[DFT-r2SCAN] tetragonal CuAu₆Sb in P4/mmm: convex hull distance ΔE_hull = 93 meV per atom, cohesive energy Ec = 3.31 eV/atom, N(EF) = 0.31 per eV per atom, band value of the electronic specific heat coefficient = 5.92 mJ/(mol K²), density = 15.86 g/cc, formation energy per atom including spin-orbit coupling = 0.069 eV/atom
[DFT-r2SCAN] FeRh5Pt4 in P4/mmm: convex hull distance ΔE_hull = 76 meV per atom, cohesive energy Ec = 5.51 eV/atom, N(EF) = 1.47 per eV per atom, band value of the electronic specific heat coefficient = 34.6 mJ/(mol K²), density = 15.77 g/cc, formation energy per atom including spin-orbit coupling = -0.061 eV/atom
[DFT-r2SCAN] orthorhombic LaYPd₄ in Cmcm: convex hull distance ΔE_hull = 33 meV per atom, cohesive energy Ec = 4.93 eV/atom, N(EF) = 0.28 per eV per atom, band value of the electronic specific heat coefficient = 3.96 mJ/(mol K²), density = 8.91 g/cc
[DFT-r2SCAN] rhombohedral V₄C₃ in R-3m: convex hull distance ΔE_hull = 95 meV per atom, cohesive energy Ec = 6.48 eV/atom, N(EF) = 0.58 per eV per atom, band value of the electronic specific heat coefficient = 9.59 mJ/(mol K²), density = 5.81 g/cc
[DFT-r2SCAN] cubic NiP₃ in Im-3: convex hull distance ΔE_hull = 0.0 meV per atom, cohesive energy Ec = 4.04 eV/atom, N(EF) = 0.48 per eV per atom, band value of the electronic specific heat coefficient = 4.52 mJ/(mol K²), density = 4.25 g/cc [expt.: density = 4.16 g/cm³ (pycnometry)]
[r2SCAN+rVV10] rhombohedral Y₈GaGe₃Te₄ in R-3m: convex hull distance ΔE_hull = 48 meV per atom, cohesive energy Ec = 5.08 eV/atom, N(EF) = 0.40 per eV per atom, band value of the electronic specific heat coefficient = 15.2 mJ/(mol K²), density = 5.72 g/cc, formation energy per atom including spin-orbit coupling = -1.333 eV/atom
[DFT-r2SCAN] orthorhombic Fe₃IrAl₄ in Pmmm: convex hull distance ΔE_hull = 88 meV per atom, cohesive energy Ec = 4.83 eV/atom, N(EF) = 0.52 per eV per atom, band value of the electronic specific heat coefficient = 9.76 mJ/(mol K²), density = 7.58 g/cc, formation energy per atom including spin-orbit coupling = -0.390 eV/atom
[DFT-r2SCAN] Y8P3Se4S in R-3m: convex hull distance ΔE_hull = 0.0 meV per atom, cohesive energy Ec = 5.59 eV/atom, N(EF) = 0.29 per eV per atom, band value of the electronic specific heat coefficient = 10.7 mJ/(mol K²), density = 5.14 g/cc
[DFT-r2SCAN] LuPdGe in Imm2: convex hull distance ΔE_hull = 0.0 meV per atom, cohesive energy Ec = 5.10 eV/atom, N(EF) = 0.33 per eV per atom, band value of the electronic specific heat coefficient = 2.34 mJ/(mol K²), density = 10.6 g/cc
[DFT-r2SCAN] orthorhombic HfNbB₄ in Immm: convex hull distance ΔE_hull = 0.0 meV per atom, cohesive energy Ec = 7.18 eV/atom, N(EF) = 0.23 per eV per atom, band value of the electronic specific heat coefficient = 3.30 mJ/(mol K²), density = 9.13 g/cc, formation energy per atom including spin-orbit coupling = -0.915 eV/atom
[r2SCAN+rVV10] monoclinic La₄SBr₅ in C2/m: convex hull distance ΔE_hull = 11 meV per atom, cohesive energy Ec = 4.81 eV/atom, N(EF) = 0.25 per eV per atom, band value of the electronic specific heat coefficient = 5.8 mJ/(mol K²), density = 5.22 g/cc
[DFT-r2SCAN] tetragonal La₈Si₅Bi in I-4: convex hull distance ΔE_hull = 10 meV per atom, cohesive energy Ec = 4.90 eV/atom, N(EF) = 0.62 per eV per atom, band value of the electronic specific heat coefficient = 20.6 mJ/(mol K²), density = 5.77 g/cc, formation energy per atom including spin-orbit coupling = -0.818 eV/atom